DFT results

r2SCAN+rVV10 gives cubic Li₂AgSb(110) on a tetragonal SnO₂(110) substrate, lattice match 3 a work of separation (WoS) of 1.87 J m⁻², a minimum atom–atom distance between film and substrate of 1.78 angstrom and an interfacial dipole of -1.48 eV.
PET-OMat-S (machine-learned potential) predicts that the yttrium manganese iron silicide YMnFeSi₂ [I4̄m2, no. 119] (remark: without LO-TO splitting) has a top zone-centre optical mode of 397 cm^-1.
r2SCAN gives YPtGa4 [Cmcm] a reflectivity (450 nm) of 60 %, a reflectivity (550 nm) of 62 %, a reflectivity (633 nm) of 62 % and a reflectivity (650 nm) of 62 %.
r2SCAN gives intermetallic Zr₃Ta₃AlIr [R3, no. 146] (1 + 1 superlattice) a DOS within ~0.4 eV of E_F of 0.704 states/eV per atom.